Crystal	Symmetry	Method	Remark	Result
BeB2CN4	Cm	rev-vdW-DF2	-	conventional cell volume (16 atoms) 144.0 Å³
Ce2CuRuSi2	P-4m2	r2SCAN meta-GGA	doubtful: the cell isn't fully relaxed	unit-cell volume (Z = 1) 118.7 Å³
YIr2Ge4	Pnma	r2SCAN meta-GGA	-	unit-cell volume (Z = 4) 482.2 Å³
CoCdSb2S2	Pm	DFT (PBEsol)	-	cell volume V (6 atoms) 123.3 Å³
V2RuIr	P21/m	r2SCAN meta-GGA	-	volume of the unit cell (Z = 2) 108.6 Å³; volume per atom 13.58 Å³
Pt2PdNiSi4	Pm	DFT (PBEsol)	-	unit cell volume (Z = 1) 112.4 Å³
Ta3Ti	Fm-3m	DFT (PBE)	-	unit cell volume 287.4 Å³; number of formula units Z 4
NpAs (neptunium arsenide)	Fm-3m	r2SCAN meta-GGA	-	unit-cell volume 203.5 Å³; number of formula units Z 4